First-principles data

r2SCAN+rVV10 run on Ba2RuRhGe2 (P-4m2) finished: energy above hull = 7 meV/atom, cohesive energy = 4.81 eV/atom, states at Fermi level = 0.57 per eV per atom, unenhanced Sommerfeld coefficient = 8.04 mJ/(mol K²), density = 6.66 g/cm³
PBEsol+DMFT run on Co2PtCu4 (Imm2) finished: electronic heat capacity coefficient γ = 107.38 mJ/(mol K²)
PBEsol+DMFT run on NiIrGe2 (Pmc21), 1 + 1 superlattice finished: electronic heat capacity coefficient γ = 3.312 mJ/(mol K²)
PBEsol+DMFT run on NbMo2CrO6 (R3), lattice fixed to that of VMo2CrO6 finished: electronic heat capacity coefficient γ = 12.86 mJ/(mol K²)
PBEsol+DMFT run on MoPt2 (Immm) finished: electronic heat capacity coefficient γ = 4.710 mJ/(mol K²)
PBEsol run on Al2SbBi (P-4m2) finished: lowest optical phonon at the zone centre (negative if imaginary) = 47.57 cm⁻¹, mean linear thermal expansion coefficient at 300 K = 4.088 10⁻⁶/K, mean Grüneisen parameter at 300 K = 0.475, heat capacity at constant pressure at 300 K = 92.20 J/(mol K), entropy at 298.15 K = 145.00 J/(mol K)
r2SCAN run on Fe2Rh5Pt5 (C2/m) finished: energy above hull = 27 meV/atom, cohesive energy = 5.57 eV/atom, states at Fermi level = 0.88 per eV per atom, unenhanced Sommerfeld coefficient = 25.0 mJ/(mol K²), density = 15.58 g/cm³, formation energy with spin-orbit coupling = -0.159 eV/atom
r2SCAN+rVV10 run on Sc4CBr4Cl (C2/m) finished: energy above hull = 9 meV/atom, cohesive energy = 4.88 eV/atom, states at Fermi level = 0.41 per eV per atom, unenhanced Sommerfeld coefficient = 9.7 mJ/(mol K²), density = 4.22 g/cm³
r2SCAN run on IrPdP (P4/nmm) finished: energy above hull = 18 meV/atom, cohesive energy = 5.38 eV/atom, states at Fermi level = 0.16 per eV per atom, unenhanced Sommerfeld coefficient = 1.14 mJ/(mol K²), density = 12.3 g/cm³, formation energy with spin-orbit coupling = -0.485 eV/atom
r2SCAN run on La3Au2N (C2/c) finished: energy above hull = 76 meV/atom, cohesive energy = 4.94 eV/atom, states at Fermi level = 0.58 per eV per atom, unenhanced Sommerfeld coefficient = 8.22 mJ/(mol K²), density = 8.73 g/cm³, formation energy with spin-orbit coupling = -1.042 eV/atom
first-order quasi-harmonic phonons in HSE06 (with r2SCAN's k-mesh correction) run on PrBO3 (C2/c) finished: Reuss bulk modulus at 300 K by HSE06 = 149.4 GPa, mean linear thermal expansion from 300 to 1000 K by HSE06 = 7.9 10⁻⁶/K, mean linear thermal expansion at 300 K by HSE06 = 6.5 10⁻⁶/K, mean Grüneisen parameter at 300 K by HSE06 = 1.36, heat capacity at constant pressure at 300 K by HSE06 = 80.5 J/(mol K), thermal pressure coefficient at 300 K by HSE06 = 2.94 MPa/K
r2SCAN run on Sc4GeN3 (P63/mmc) finished: energy above hull = 31 meV/atom, cohesive energy = 6.12 eV/atom, states at Fermi level = 0.14 per eV per atom, unenhanced Sommerfeld coefficient = 2.72 mJ/(mol K²), density = 4.59 g/cm³
r2SCAN+rVV10 run on C10H8CoN6O4S2 (P-1) finished: isochoric heat capacity (50 K) = 78 J/(mol K), isochoric heat capacity (100 K) = 158 J/(mol K), isochoric heat capacity (200 K) = 270 J/(mol K), isochoric heat capacity (298 K) = 356 J/(mol K), isochoric heat capacity (600 K) = 536 J/(mol K), isochoric heat capacity (1000 K) = 642 J/(mol K)
r2SCAN run on CaAgSn (P-6m2) finished: energy above hull = 14 meV/atom, cohesive energy = 3.29 eV/atom, states at Fermi level = 0.21 per eV per atom, unenhanced Sommerfeld coefficient = 1.50 mJ/(mol K²), density = 6.01 g/cm³, formation energy with spin-orbit coupling = -0.553 eV/atom
r2SCAN+rVV10 run on glassy Ge26Te34Se40 (at.%) (remark: a learned potential made the glass) finished: vibrational entropy at 300 K = 5.26 k_B per atom, zero-point energy = 24.5 meV/atom
r2SCAN run on NaYbMnS3 (P21/m) finished: energy above hull = 95 meV/atom, cohesive energy = 4.10 eV/atom, states at Fermi level = 0.81 per eV per atom, unenhanced Sommerfeld coefficient = 11.52 mJ/(mol K²), density = 4.60 g/cm³, formation energy with spin-orbit coupling = -1.584 eV/atom
r2SCAN run on MgMoRh2 (P4/mmm) finished: energy above hull = 34 meV/atom, cohesive energy = 4.88 eV/atom, states at Fermi level = 0.62 per eV per atom, unenhanced Sommerfeld coefficient = 5.88 mJ/(mol K²), density = 9.22 g/cm³
r2SCAN run on LiHoGe (P-62m) finished: energy above hull = 0.0 meV/atom, states at Fermi level = 0.04 per eV per atom, unenhanced Sommerfeld coefficient = 0.30 mJ/(mol K²), density = 6.78 g/cm³
r2SCAN run on SrCuMnS3 (P21/m) finished: energy above hull = 59 meV/atom, cohesive energy = 4.20 eV/atom, states at Fermi level = 0.40 per eV per atom, unenhanced Sommerfeld coefficient = 5.64 mJ/(mol K²), density = 4.35 g/cm³
r2SCAN run on Ta3VMo8 (Immm) finished: energy above hull = 15 meV/atom, cohesive energy = 6.29 eV/atom, states at Fermi level = 0.42 per eV per atom, unenhanced Sommerfeld coefficient = 11.9 mJ/(mol K²), density = 11.81 g/cm³, formation energy with spin-orbit coupling = -0.157 eV/atom
r2SCAN+rVV10 run on Na2ThPa2Te6 (C2/m) finished: energy above hull = 62 meV/atom, cohesive energy = 4.52 eV/atom, states at Fermi level = 0.60 per eV per atom, unenhanced Sommerfeld coefficient = 15.4 mJ/(mol K²), density = 6.62 g/cm³, formation energy with spin-orbit coupling = -1.120 eV/atom
r2SCAN run on La4IrSn3 (Pmm2) finished: energy above hull = 92 meV/atom, cohesive energy = 4.90 eV/atom, states at Fermi level = 0.80 per eV per atom, unenhanced Sommerfeld coefficient = 15.04 mJ/(mol K²), density = 7.57 g/cm³, formation energy with spin-orbit coupling = -0.819 eV/atom
r2SCAN run on Sr2Ag3In4Ga (P-4m2) finished: energy above hull = 36 meV/atom, cohesive energy = 2.83 eV/atom, states at Fermi level = 0.42 per eV per atom, unenhanced Sommerfeld coefficient = 9.9 mJ/(mol K²), density = 6.77 g/cm³
r2SCAN run on LaAg2GeSi (I4mm) finished: energy above hull = 0.0 meV/atom, cohesive energy = 4.14 eV/atom, states at Fermi level = 0.24 per eV per atom, unenhanced Sommerfeld coefficient = 2.85 mJ/(mol K²), density = 7.44 g/cm³